{"compound": "SnP2", "space_group": "Pa-3", "method": "r2SCAN", "ωp [eV]": 3.07, "vF,rms [×10⁵ m/s]": 6.30, "figure of merit ρ0λ [×10⁻¹⁶ Ω m²]": 34.8}
{"compound": "Pt12Pd3Ru", "space_group": "P4/mmm", "method": "r2SCAN", "ωp [eV]": 5.46, "vF,rms [×10⁵ m/s]": 3.41, "figure of merit ρ0λ [×10⁻¹⁶ Ω m²]": 6.93, "smallest intraband plasma frequency [eV]": 4.64, "maximum plasma frequency [eV]": 5.82, "resistivity–mean free path product along the best axis [×10⁻¹⁶ Ω m²]": 6.13}
{"compound": "IrNi2Ti3", "space_group": "Cmmm", "method": "r2SCAN", "ωp [eV]": 3.16, "vF,rms [×10⁵ m/s]": 2.87, "figure of merit ρ0λ [×10⁻¹⁶ Ω m²]": 14.9, "smallest intraband plasma frequency [eV]": 2.29, "maximum plasma frequency [eV]": 4.25, "resistivity–mean free path product along the best axis [×10⁻¹⁶ Ω m²]": 8.25}
{"compound": "CsCl-type AuLu", "method": "r2SCAN", "ωp [eV]": 6.32, "vF,rms [×10⁵ m/s]": 8.56, "figure of merit ρ0λ [×10⁻¹⁶ Ω m²]": 10.9}
{"compound": "Pd7Sc4Ge6", "space_group": "Im-3m", "method": "r2SCAN", "ωp [eV]": 2.57, "vF,rms [×10⁵ m/s]": 2.72, "figure of merit ρ0λ [×10⁻¹⁶ Ω m²]": 22.2}
{"compound": "Ba4O3F", "space_group": "Pm-3m", "method": "r2SCAN", "ωp [eV]": 3.45, "vF,rms [×10⁵ m/s]": 6.40, "figure of merit ρ0λ [×10⁻¹⁶ Ω m²]": 26.9}
{"compound": "Y2Rh3Pt", "space_group": "R-3m", "method": "r2SCAN", "ωp [eV]": 3.63, "vF,rms [×10⁵ m/s]": 3.72, "figure of merit ρ0λ [×10⁻¹⁶ Ω m²]": 15.0, "smallest intraband plasma frequency [eV]": 3.58, "maximum plasma frequency [eV]": 3.73, "resistivity–mean free path product along the best axis [×10⁻¹⁶ Ω m²]": 14.1}
{"compound": "Zn3Mg4", "space_group": "R-3", "method": "r2SCAN", "ωp [eV]": 7.00, "vF,rms [×10⁵ m/s]": 10.8, "figure of merit ρ0λ [×10⁻¹⁶ Ω m²]": 11.3, "smallest intraband plasma frequency [eV]": 6.94, "maximum plasma frequency [eV]": 7.13, "resistivity–mean free path product along the best axis [×10⁻¹⁶ Ω m²]": 10.9}
{"compound": "ZnAu2Hf", "space_group": "Fm-3m", "method": "r2SCAN", "ωp [eV]": 6.19, "vF,rms [×10⁵ m/s]": 8.29, "figure of merit ρ0λ [×10⁻¹⁶ Ω m²]": 11.1}
{"compound": "Pd8SbTe2", "space_group": "C2/m", "method": "r2SCAN", "ωp [eV]": 3.41, "vF,rms [×10⁵ m/s]": 4.44, "figure of merit ρ0λ [×10⁻¹⁶ Ω m²]": 20.0, "smallest intraband plasma frequency [eV]": 2.85, "maximum plasma frequency [eV]": 3.68, "resistivity–mean free path product along the best axis [×10⁻¹⁶ Ω m²]": 16.4}
{"compound": "PtMg", "space_group": "P4/mmm", "method": "r2SCAN", "ωp [eV]": 7.49, "vF,rms [×10⁵ m/s]": 10.9, "figure of merit ρ0λ [×10⁻¹⁶ Ω m²]": 9.96, "smallest intraband plasma frequency [eV]": 6.33, "maximum plasma frequency [eV]": 8.01, "resistivity–mean free path product along the best axis [×10⁻¹⁶ Ω m²]": 8.33}
{"compound": "Pt2PdIr", "space_group": "P4/mmm", "method": "r2SCAN", "ωp [eV]": 6.73, "vF,rms [×10⁵ m/s]": 4.23, "figure of merit ρ0λ [×10⁻¹⁶ Ω m²]": 5.41, "smallest intraband plasma frequency [eV]": 6.12, "maximum plasma frequency [eV]": 7.01, "resistivity–mean free path product along the best axis [×10⁻¹⁶ Ω m²]": 4.97}